Sc4GeN2S (P-6m2) / r²SCAN (remark: metallic, and in good metals electrons carry most of the heat) / bulk/shear modulus ratio 1.43 / longitudinal sound velocity vL 7.84 km s⁻¹ / transverse acoustic velocity 4.72 km s⁻¹ / mean acoustic wave velocity 5.22 km s⁻¹ / T_Debye 632 K / minimal lattice thermal conductivity (k_min) 1.6 W m⁻¹ K⁻¹
AgNbWO6 (silver niobium tungsten oxide) (P-31c) / r²SCAN / bulk/shear modulus ratio 3.09 / longitudinal sound velocity vL 4.20 km s⁻¹ / transverse acoustic velocity 2.00 km s⁻¹ / mean acoustic wave velocity 2.25 km s⁻¹ / T_Debye 283 K / minimal lattice thermal conductivity (k_min) 0.82 W m⁻¹ K⁻¹